First-principles data

| Compound | Symmetry | Method | Result |
|---|---|---|---|
| Ti₂NbAlB₈ | P6/mmm, hexagonal | r2SCAN | volume of the unit cell (Z = 1) 104.3 Å³ |
| LiH₂N | P4₂/ncm, tetragonal | PBE+D3(BJ) | unit cell volume (16 atoms) 111.4 Å³; volume per atom 6.961 Å³ |
| Sr2ZrSnO6 | Fm-3m | r2SCAN | unit cell volume 554.2 Å³; number of formula units Z 4 |
| Hf₃Ti₂N₅ | R3̄m, rhombohedral | PBEsol | volume of the unit cell (hexagonal axes) 316.6 Å³; number of formula units Z 3 |
| cubic rubidium cadmium trifluoride | - | r2SCAN | unit cell volume (5 atoms) 86.10 Å³ |
| potassium germyl | Pnma, orthorhombic | r2SCANh | volume of the conventional unit cell (Z = 4) 331.0 Å³; volume per atom 16.55 Å³ |
| L10 NiPt | P4/mmm | EAM (force field) | unit cell volume 25.21 Å³; number of atoms in the cell 2; volume per atom 12.61 Å³ |
| arsenic | P2₁/c, monoclinic | r2SCAN+rVV10 | volume of the unit cell 94.29 Å³; number of atoms in the cell 4; volume per atom 23.57 Å³ |
| In2GaAs3 | I-4m2 | r2SCAN | volume of the unit cell 318.2 Å³; number of atoms in the cell 12 |
| La₆MgGa₂ | Immm, orthorhombic | r2SCAN | unit cell volume 1192 Å³; number of formula units Z 4 |
| InGaSb₂ | I4̄2d, tetragonal | HSE06+D3 | unit cell volume 485.3 Å³; number of formula units Z 4 |
| Zr₄NiCu | I422, tetragonal | r2SCAN | conventional cell volume (12 atoms) 223.6 Å³; volume per atom 18.63 Å³ |
| CoAg | P3m1, trigonal | PBEsol | volume of the conventional unit cell (4 atoms) 54.78 Å³; volume per atom 13.69 Å³ |
| LaY₂BiTe₂ | C2/m, monoclinic | HISS | unit-cell volume 376.9 Å³; number of formula units Z 2 |
| Bi₃S₄ | R3̄m, rhombohedral | rVV10 | cell volume (hexagonal axes, Z = 3) 570.1 Å³ |
| ZrPtSi₂ | Cmcm, orthorhombic | MACE-MPA-0 (machine-learned potential) | volume of the unit cell 265.3 Å³; number of atoms in the cell 16 |
| Zr₄Fe₄Si₇ | I4/mmm, tetragonal | r2SCAN | cell volume 860.4 Å³; number of atoms in the cell 60; volume per atom 14.34 Å³ |
| CsAg₂F₃ | Immm, orthorhombic | WC | unit cell volume 214.9 Å³; number of formula units Z 2 |
| fcc barium metal | - | r2SCAN | cell volume 268.3 Å³; number of atoms in the cell 4 |
| Al3GaSe4TeS | Pm | HSE06 | unit cell volume 564.3 Å³; number of formula units Z 2; volume per atom 28.22 Å³ |
| Pb₅Sn₂S₅Se₂ | R3m, rhombohedral | PBE | conventional cell volume (hexagonal axes, Z = 3) 1147 Å³ |
| TiHf₂NbC₄ | Pmm2, orthorhombic | HISS | volume of the conventional unit cell 91.23 Å³; number of atoms in the cell 8 |
| AgCuO2 | Pmmm | PBEsol | volume of the conventional unit cell (4 atoms) 50.15 Å³; volume per atom 12.54 Å³ |
| SrNiPu₂N₄ | Cmcm, orthorhombic | r2SCAN | conventional cell volume 463.0 Å³; number of formula units Z 4 |